DFT results

With r²SCAN, we obtain for Ho$_{6}$CaSe$_{8}$ (Fm-3m, No. 225) (remark: 4f moments left out) a magnetic moment of 0.00 μB/formula unit.

With r2SCAN+rVV10, we obtain for C$_{6}$H$_{12}$FeN$_{8}$O$_{8}$ (P-1, No. 2) a magnetic moment of 0.00 μB/formula unit.

With r²SCAN, we obtain for WMnYO$_{6}$ (C2/c, No. 15) (remark: another spin order may be lower) a magnetic moment of 4.00 μB/formula unit.

With GGA-PBEsol, we obtain for VLi$_{6}$Br$_{4}$Cl$_{4}$ (I4/mmm, No. 139) (remark: another spin order may be lower) a magnetic moment of 3.0 μB/formula unit.

Calculations on Co$_{3}$Ti$_{2}$Mg (P4/mmm, No. 123) with r²SCAN yield a magnetic moment of 1.42 μB/formula unit.

With rev-vdW-DF2, we obtain for AsBrCl4 (F-43m) (remark: the magnetic order is undecided) a magnetic moment of 0.62 μB/formula unit.

With r²SCAN, we obtain for K$_{2}$[B(OH)$_{3}$](C$_{4}$H$_{2}$O$_{4}$) (P2$_{1}$2$_{1}$2$_{1}$, No. 19) a magnetic moment of 0.00 μB/formula unit.

Calculations on Ni3Sn-type AlLa$_{3}$ with r²SCAN yield a magnetic moment of 0.00 μB/formula unit.

With r²SCAN, we obtain for NiLaSi$_{3}$ (I4mm, No. 107) a magnetic moment of 0.00 μB/formula unit.

With r2SCANh, we obtain for FeY$_{3}$O$_{6}$ (Cmc2$_{1}$, No. 36) a magnetic moment of 5.0 μB/formula unit.

Calculations on Pb$_{2}$NiCoCa (P4$_{2}$/mmc, No. 131) with vdW-DF-C09 (remark: another spin order may be lower) yield a magnetic moment of 1.10 μB/formula unit.

With r²SCAN, we obtain for Ni$_{8}$Sb (I4/mmm, No. 139) a magnetic moment of 3.63 μB/formula unit.

With r²SCAN, we obtain for YCoHfN3 (C2/m) a magnetic moment of 3.0 μB/formula unit.

Calculations on Re$_{2}$PtSe$_{2}$Te$_{4}$ (P-6m2, No. 187) with r2SCAN+rVV10 (remark: another spin order may be lower) yield a magnetic moment of 1.79 μB/formula unit.

Calculations on Sr$_{2}$BN$_{5}$ (C2/m, No. 12) with r²SCAN yield a magnetic moment of 0.00 μB/formula unit.

With r²SCAN, we obtain for Cs₂O₈Sb₄Zn (P4̄) a magnetic moment of 0.00 μB/formula unit.